When substitutional As on the Al site in w-AlN (in the growth environment that most promotes this defect) is calculated with r2SCAN with HSE06 band edges, the energy of formation for net charge -4 with the electron chemical potential at the VBM is 25.16 eV. When S vacancy in Cu2HgSiTeS3 (Cm) (site 2a at 0.89 0 0.73, in the growth that favours it most) is calculated with r2SCAN with HSE06 band edges, the energy of formation for net charge 0 with the electron chemical potential at the VBM is 0.60 eV, the energy of formation for net charge -1 with the electron chemical potential at the VBM is 1.82 eV and the energy of formation for net charge -2 with the electron chemical potential at the VBM is 3.25 eV. We ran r2SCAN+rVV10 with HSE06 band edges on an interstitial Li atom in zinc-blende MgSe (F4̄3m) (in the growth environment that most promotes this defect) and found that its energy of formation for net charge +1 with the electron chemical potential at the VBM is -2.33 eV and its energy of formation for net charge 0 with the electron chemical potential at the VBM is 1.27 eV. We ran r2SCAN with HSE06 band edges on substitutional La on the Ca site in orthorhombic CaGa₂S₄ (Fddd) (Wyckoff 8a (0.12, 0.12, 0.12), at the chemical potential limit that most favors the defect) (remark: further charges may be stable) and found that its energy of formation for net charge +1 with the electron chemical potential at the VBM is -2.03 eV. We ran r2SCAN with HSE06 band edges on substitutional Co on the Sc site in thortveitite-type Sc₂Si₂O₇ (in the growth environment that most promotes this defect) and found that its energy of formation for net charge -2 with the electron chemical potential at the VBM is 9.94 eV. We ran r2SCAN+rVV10 with HSE06 band edges on Te on Bi's site in alpha-Mg3Bi2 (P-3m1) (in the growth that favours it most) and found that its energy of formation for net charge +1 with the electron chemical potential at the VBM is 0.10 eV and its energy of formation for net charge 0 with the electron chemical potential at the VBM is 0.34 eV. When substitutional Si on the Ga site in rhombohedral HgGa₄Sb₄Te (R3m) (Wyckoff 3a (0, 0, 0.4), at the chemical potential limit that most favors the defect) is calculated with r2SCAN+rVV10 with HSE06 band edges, the energy of formation for net charge +1 with the electron chemical potential at the VBM is 0.33 eV and the energy of formation for net charge 0 with the electron chemical potential at the VBM is 0.90 eV. When Al on Ge's site in chalcopyrite CdGeAs2 (I-42d) (in the growth that favours it most) is calculated with r2SCAN+rVV10 with HSE06 band edges, the energy of formation for net charge 0 with the electron chemical potential at the VBM is 0.53 eV and the energy of formation for net charge -1 with the electron chemical potential at the VBM is 0.54 eV. When substitutional F on the O site in hexagonal InGaO₃ (P6₃/mmc) (defect at 4f (1/3, 2/3, 0.09), optimal synthesis conditions for its formation) is calculated with r2SCAN with HSE06 band edges, the energy of formation for net charge +1 with the electron chemical potential at the VBM is -2.97 eV and the energy of formation for net charge 0 with the electron chemical potential at the VBM is 0.29 eV. We ran r2SCAN with HSE06 band edges on antisite F on the O sublattice in tetragonal Na₅Pr₄Si₄O₁₆F (I4̄) (at (0.2, 0.77, 0.05), Wyckoff 8g, synthesis conditions most conducive to this defect) and found that its energy of formation for net charge +1 with the electron chemical potential at the VBM is -3.16 eV, its energy of formation for net charge 0 with the electron chemical potential at the VBM is 2.02 eV and its energy of formation for net charge -1 with the electron chemical potential at the VBM is 6.87 eV. When N on S's site in Ag2In2SeS3 (C2) (site 2b at 0 0.25 0.5, in the growth that favours it most) is calculated with r2SCAN+rVV10 with HSE06 band edges, the energy of formation for net charge +1 with the electron chemical potential at the VBM is 4.41 eV, the energy of formation for net charge 0 with the electron chemical potential at the VBM is 3.61 eV and the energy of formation for net charge -1 with the electron chemical potential at the VBM is 4.18 eV. We ran r2SCAN with HSE06 band edges on interstitial O in rutile SnO2 (P42/mnm) (in the growth that favours it most) and found that its energy of formation for net charge +2 with the electron chemical potential at the VBM is 2.74 eV, its energy of formation for net charge +1 with the electron chemical potential at the VBM is 2.94 eV, its energy of formation for net charge 0 with the electron chemical potential at the VBM is 3.71 eV, its energy of formation for net charge -1 with the electron chemical potential at the VBM is 6.96 eV and its energy of formation for net charge -2 with the electron chemical potential at the VBM is 10.18 eV. We ran r2SCAN with HSE06 band edges on a Mg monovacancy in tetragonal Mg₂TiO₄ (Wyckoff 4a (0, 0.25, 0), at the chemical potential limit that most favors the defect) and found that its energy of formation for net charge +3 with the electron chemical potential at the VBM is 1.50 eV, its energy of formation for net charge +2 with the electron chemical potential at the VBM is 2.12 eV, its energy of formation for net charge +1 with the electron chemical potential at the VBM is 3.17 eV, its energy of formation for net charge -1 with the electron chemical potential at the VBM is 5.32 eV and its energy of formation for net charge -2 with the electron chemical potential at the VBM is 7.18 eV. We ran r2SCAN+rVV10 with HSE06 band edges on a Ge monovacancy in tetragonal Hg₂GeSiAs₄ (I4̄) (in the growth environment that most promotes this defect) and found that its energy of formation for net charge +2 with the electron chemical potential at the VBM is 1.43 eV, its energy of formation for net charge 0 with the electron chemical potential at the VBM is 1.19 eV, its energy of formation for net charge -1 with the electron chemical potential at the VBM is 1.76 eV and its energy of formation for net charge -2 with the electron chemical potential at the VBM is 2.37 eV. When N vacancy in Zr2N2Se (P63/mmc) (in the growth that favours it most) is calculated with r2SCAN with HSE06 band edges (remark: further charges may be stable), the energy of formation for net charge +3 with the electron chemical potential at the VBM is -1.25 eV, the energy of formation for net charge +2 with the electron chemical potential at the VBM is -1.08 eV, the energy of formation for net charge +1 with the electron chemical potential at the VBM is -0.62 eV and the energy of formation for net charge 0 with the electron chemical potential at the VBM is 0.53 eV. When substitutional Al on the Sb site in monoclinic CsSbPo₂ (P2₁/c) (in the growth environment that most promotes this defect) is calculated with r2SCAN+rVV10 with HSE06 band edges, the energy of formation for net charge +2 with the electron chemical potential at the VBM is 0.04 eV, the energy of formation for net charge +1 with the electron chemical potential at the VBM is 0.56 eV, the energy of formation for net charge 0 with the electron chemical potential at the VBM is 0.46 eV, the energy of formation for net charge -1 with the electron chemical potential at the VBM is 1.48 eV and the energy of formation for net charge -2 with the electron chemical potential at the VBM is 2.31 eV.